DFT results

formula & method & unit cell volume [Å³] & number of formula units Z & volume per atom [Å³] \\
\hline
CuAu-ordered InGaSb₂ & PBEsol+D3(BJ) & 121.2 & 1 & 30.29 \\